Computed values

compound & space group & case & theory & remark & result \\
\hline
orthorhombic ordered PbCdS$_{1.5}$Se$_{0.5}$ & Pmm2, orthorhombic & - & HSE06 & - & lattice constant a 4.360 Å; lattice constant b 8.943 Å; lattice constant c 6.422 Å; density 5.400 g/cm³; mean distance to the nearest neighbour 2.659 Å \\
cubic PbTe(100) with a monoclinic Ta$_{2}$Te$_{3}$(20$\bar{1}$) overlayer & - & - & r2SCAN+rVV10 & this method failed a lab check: work of separation & work of separation 0.35 J/m² \\
glassy HfO$_2$-Al$_2$O$_3$-La$_2$O$_3$-TiO$_2$ (25 mol% TiO$_2$, 16.4 mol% Al$_2$O$_3$ and 15.1 mol% La$_2$O$_3$, balance HfO$_2$) & - & - & r2SCAN+rVV10 & a learned potential made the glass; this method failed its lab check; its conductivities tend to be low & Allen-Feldman thermal conductivity at 300 K 0.799 W/(m K); thermal diffusivity at 300 K 0.336 mm²/s \\
Ra2NiWO6 & Fm-3m & - & r2SCAN+U & - & sizes of spin moments (with spin-orbit coupling, Ni) 1.74 μB \\
rhombohedral MgZn$_{5}$Sc$_{3}$As$_{6}$ & R3, rhombohedral & - & HISS & doubtful: it includes the strain energy of another functional's geometry & energy of mixing from Mg2ScAs2 and Zn2ScAs2 in the P-3m1 structure 0.222 meV/atom \\
NdCo₁₂B₆ & R3̄m & - & r²SCAN & - & bulk modulus 214 GPa \\
rhombohedral BiCO$_{3}$ & R3m, rhombohedral & - & rev-vdW-DF2 & - & net moment 0.00 μB per atom \\
zircon-type EuCrO$_{4}$ & - & - & r²SCAN & - & vibrational free energy (50 K) 66 meV/atom; vibrational free energy (100 K) 64 meV/atom; vibrational free energy (200 K) 53 meV/atom; vibrational free energy (298 K) 33 meV/atom; vibrational free energy (600 K) -62 meV/atom; vibrational free energy (1000 K) -243 meV/atom \\
triclinic LiSrGaN$_{2}$ & P$\bar{1}$, triclinic & - & r2SCAN+U ΔSCF, scaled to measurement & - & estimated energy of Ce³⁺'s lowest 4f-5d absorption 1.90 eV \\
tetragonal TiTa$_{2}$Ru$_{3}$ & P4/mmm, tetragonal & - & r²SCAN & - & mean Bader basin volume (Ti) 9.1 Å³; mean Bader basin volume (Ta) 13.5 Å³; mean Bader basin volume (Ru) 18.5 Å³ \\
monoclinic Cu$_{2}$CdGeTe$_{2}$S$_{2}$ & C2, monoclinic & Er$_{\mathrm{Cd}}$ & r2SCAN with HSE06 band edges & further charges may be stable & zero phonon line (hole capture at charge -1) 0.86 eV; relaxation energy (hole capture at charge -1) 0.21 eV; mean phonon energy (hole capture at charge -1) 18 meV; lower bound on the Huang Rhys factor (hole capture at charge -1) 11.9; classical barrier to nonradiative capture (hole capture at charge -1) 0.50 eV; emission peak if radiative (hole capture at charge -1) 0.65 eV \\
Sn2HgBi2 & P-1 & (001) surface, 11.5 Å film & HSE12 & - & work function 4.17 eV \\
Fm-3m HoS(100) on P-4m2 InGaP2(112) [zincblende (110)], fit 3 & - & - & r2SCAN+rVV10 & this method failed a lab check: work of separation & work of separation 1.28 J/m² \\
monoclinic ordered Rb$_{1.5}$Na$_{0.5}$NpSe$_{3}$ & C2/m, monoclinic & - & r2SCAN+rVV10 & - & largest spin moment within a sphere 3.06 μB \\
tetragonal ScTaPd$_{6}$ & P4/mmm, tetragonal & - & r²SCAN & - & elastic constant (C11) 282 GPa; elastic constant (C12) 148 GPa; elastic constant (C13) 144 GPa; elastic constant (C33) 280 GPa; elastic constant (C44) 108 GPa; elastic constant (C66) 113 GPa \\
tetragonal La$_{2}$Y$_{2}$Ge$_{2}$O & I4/mmm, tetragonal & - & GGA-PBEsol & - & bulk modulus 81 GPa \\
trigonal barium antimonate (BaSb$_{2}$O$_{6}$) & P$\bar{3}$1m, trigonal & Co$_{\mathrm{Sb}}$ & r2SCAN with HSE06 band edges & further charges may be stable & zero phonon line (electron capture at charge 0) 2.46 eV; relaxation energy (electron capture at charge 0) 0.79 eV; mean phonon energy (electron capture at charge 0) 64 meV; lower bound on the Huang Rhys factor (electron capture at charge 0) 12.2; emission peak if radiative (electron capture at charge 0) 1.67 eV \\
tetragonal La$_{2}$Rh$_{3}$IrGa$_{4}$ & P$\bar{4}$m2, tetragonal & - & r²SCAN & - & reflectance (450 nm) 49 %; reflectance (550 nm) 54 %; reflectance (633 nm) 54 %; reflectance (650 nm) 54 % \\
orthorhombic Zr$_{5}$In$_{2}$Ge$_{2}$ & Cmce, orthorhombic & - & r²SCAN & - & mean Bader charge (Zr) 1.21 e; mean Bader charge (In) -1.31 e; mean Bader charge (Ge) -1.71 e \\
La3Co2Si2N3 & I4/mmm & - & r²SCAN & - & electrons per atom (filled shells, Si 3p) 2.4; band centre from the Fermi level (filled shells, Si 3p) -3.71 eV; electrons per atom (filled shells, N 2p) 4.0; band centre from the Fermi level (filled shells, N 2p) -2.93 eV \\
double perovskite La$_{2}$ZnRhO$_{6}$ & - & - & r²SCAN & - & electrons per atom (filled shells, Rh 4d) 7.0; band centre from the valence band top (filled shells, Rh 4d) -3.24 eV; electrons per atom (filled shells, O 2p) 4.9; band centre from the valence band top (filled shells, O 2p) -3.14 eV \\
tetragonal PtZn$_{3}$ & I4/mmm, tetragonal & - & HSE12 & - & density of states within about 0.2 eV of the Fermi level 0.170 states/eV per atom; mean Fermi velocity 12.37 10⁵ m/s; shear modulus (Hill average) 58.36 GPa; Young's modulus (Hill average) 153.6 GPa; elastic constant C11 182.1 GPa; elastic constant C12 144.7 GPa \\
tetragonal CaCuIn$_{5}$ & P4/mmm, tetragonal & - & r²SCAN & - & bulk modulus 52 GPa \\
monoclinic C$_{10}$H$_{17}$N$_{3}$O$_{4}$ & P2$_{1}$, monoclinic & - & r2SCAN+rVV10 & - & electrons per atom (filled shells, N 2p) 3.8; band centre from the valence band top (filled shells, N 2p) -4.96 eV \\